DFT results

crystal	symmetry	case	functional	result
orthorhombic HfAlB4	No. 47	-	PBEsol	average linear CTE at room temperature 7.420 ×10⁻⁶ K⁻¹; Grüneisen parameter at room temperature 1.740; constant-pressure heat capacity (Cp) at room temperature 98.04 J/(mol K); absolute entropy at 298.15 K 81.96 J/(mol K)
RbAuF4	C2/m	-	a learned potential, harmonic, on a structure that the potential relaxed and DFT didn't	upper-to-lower edge frequency ratio of the lowest phonon band gap (machine-learning potential, 1 if no gap) 1.31; EZP (ML potential) 45.4 meV per atom; MLIP vibrational entropy S_vib at 298 K 198.6 J/(mol K)
Ba2LaTi2O7	I4/mmm	-	PBEsol+DMFT at 600 K	DMFT magnetic-ion character of the band-edge states (lesser of the two edge values, 0 if there is no gap or a broad band defines it) 0.0 %; electronic heat capacity coefficient by DMFT 17 mJ/(mol K²)
tetragonal CsIn4As2	No. 139	element: Cs	PBEsol, harmonic	PBEsol first phonon gap edge ratio (upper/lower, 1 if gapless) 1; harmonic ZPVE at the GGA-PBEsol level 18.1 meV per atom; vibrational entropy at 298 K (PBEsol) 360.5 J/(mol K); mean vibration frequency ⟨ω⟩ of cesium atoms with the PBEsol functional 25 cm-1; Cs-sublattice mean force constant with the PBEsol functional 6 N/m